{"formula": "orthorhombic YNiGa₂", "sg": "Cmmm", "xc": "r2SCAN meta-GGA", "main component V_zz of the EFG tensor at Y [×10²¹ V/m²]": 3.14, "η_Q(Y)": 0.17, "main component V_zz of the EFG tensor at Ni [×10²¹ V/m²]": -1.83, "η_Q(Ni)": 0.04, "Ni quadrupolar coupling constant C_Q (absolute value) [MHz]": 7.17, "highest pure quadrupole resonance frequency of nickel [MHz]": 3.59}
{"formula": "VGe2", "sg": "I4/mmm", "xc": "DFT (PBEsol)", "speed of sound (longitudinal, polycrystalline) [km s⁻¹]": 6.289, "polycrystalline transverse sound velocity [km s⁻¹]": 3.866, "Debye temperature from elastic constants [K]": 522.8}